When MoCs2S4 (space group Pnma) is calculated with r2SCAN+rVV10, the average Bader charge of Cs is 0.83 e, the average Bader charge of Mo is 1.62 e and the average Bader charge of S is -0.82 e.

We ran r²SCAN on Zn2Ba3Ge2 (space group C2/m) and found that its average Bader charge of Ba is 1.17 e, its average Bader charge of Zn is -0.48 e and its average Bader charge of Ge is -1.27 e.

We ran r2SCAN+rVV10 on V2Te3Se (space group Pm) and found that its average Bader charge of V is 1.19 e, its average Bader charge of Te is -0.51 e and its average Bader charge of Se is -0.84 e.

We ran r²SCAN on NaB3S5 (space group P1) and found that its average Bader charge of Na is 0.89 e, its average Bader charge of B is 1.71 e and its average Bader charge of S is -1.21 e.

We ran r²SCAN on TaMo10 (space group C2/m) and found that its average Bader charge of Ta is 0.62 e and its average Bader charge of Mo is -0.06 e.

We ran r²SCAN on In5Ir6Mn (space group Cmmm) and found that its average Bader charge of Mn is 0.99 e, its average Bader charge of Ir is -0.92 e and its average Bader charge of In is 0.91 e.

When InPd2Pu2 (space group P4/mbm) is calculated with r²SCAN, the average Bader charge of Pu is 1.27 e, the average Bader charge of Pd is -1.12 e and the average Bader charge of In is -0.31 e.

When Al4NiMn3 (space group Pmmm) is calculated with r²SCAN, the average Bader charge of Mn is -0.74 e, the average Bader charge of Ni is -1.56 e and the average Bader charge of Al is 0.94 e.

We ran r2SCAN+rVV10 on CaBa4Cl10 (space group R-3m) and found that its average Bader charge of Ba is 1.62 e, its average Bader charge of Ca is 1.65 e and its average Bader charge of Cl is -0.81 e.

We ran r²SCAN on YbSc3B4O12 (space group P-1) and found that its average Bader charge of Yb is 2.25 e, its average Bader charge of Sc is 2.19 e, its average Bader charge of B is 2.42 e and its average Bader charge of O is -1.54 e.

We ran r²SCAN on Zn2RhSc3 (space group Cmmm) and found that its average Bader charge of Sc is 1.49 e, its average Bader charge of Rh is -2.00 e and its average Bader charge of Zn is -1.24 e.

We ran r²SCAN on Ti6AlSn (space group P-6m2) and found that its average Bader charge of Ti is 0.51 e, its average Bader charge of Al is -1.19 e and its average Bader charge of Sn is -1.87 e.

We ran r2SCAN+rVV10 on La5CTe4 (space group I4) and found that its average Bader charge of La is 1.52 e, its average Bader charge of C is -2.09 e and its average Bader charge of Te is -1.38 e.

We ran r2SCAN+U on PuLi2O4 (space group Pnma) and found that its average Bader charge of Li is 0.90 e, its average Bader charge of Pu is 2.71 e and its average Bader charge of O is -1.13 e.

When C9H13ClO4 (space group P21) is calculated with r2SCAN+rVV10, the average Bader charge of C is 0.35 e, the average Bader charge of H is 0.15 e, the average Bader charge of O is -1.19 e and the average Bader charge of Cl is -0.33 e.

We ran r²SCAN on W2CrMn3 (space group R-3m) and found that its average Bader charge of W is 0.06 e, its average Bader charge of Cr is 0.22 e and its average Bader charge of Mn is -0.11 e.

When GaLaBaS4 (space group P21/m) is calculated with r2SCAN+rVV10, the average Bader charge of Ba is 1.53 e, the average Bader charge of La is 1.95 e, the average Bader charge of Ga is 1.25 e and the average Bader charge of S is -1.18 e.

When Hf2AsP (space group R3m) is calculated with r²SCAN, the average Bader charge of Hf is 1.70 e, the average Bader charge of As is -1.49 e and the average Bader charge of P is -1.90 e.

When C9H5N3 (space group P21/c) is calculated with r2SCAN+rVV10, the average Bader charge of C is 0.36 e, the average Bader charge of H is 0.10 e and the average Bader charge of N is -1.25 e.

When SnPd2La5 (space group I4/mcm) is calculated with r²SCAN, the average Bader charge of La is 1.09 e, the average Bader charge of Pd is -1.74 e and the average Bader charge of Sn is -1.99 e.

We ran r2SCAN+U on NiCu2F6 (space group C2/m) and found that its average Bader charge of Cu is 1.44 e, its average Bader charge of Ni is 1.53 e and its average Bader charge of F is -0.73 e.

We ran r²SCAN on CuRh2Y2Si3 (space group Amm2) and found that its average Bader charge of Y is 1.75 e, its average Bader charge of Rh is -1.08 e, its average Bader charge of Cu is -0.88 e and its average Bader charge of Si is -0.16 e.

When FeTl3O6 (space group Cmc21) is calculated with r²SCAN, the average Bader charge of Tl is 1.62 e, the average Bader charge of Fe is 1.73 e and the average Bader charge of O is -1.10 e.

We ran r²SCAN on In3PtRh2Y3 (space group P-62m) and found that its average Bader charge of Y is 1.68 e, its average Bader charge of Rh is -1.67 e, its average Bader charge of Pt is -1.65 e and its average Bader charge of In is -0.02 e.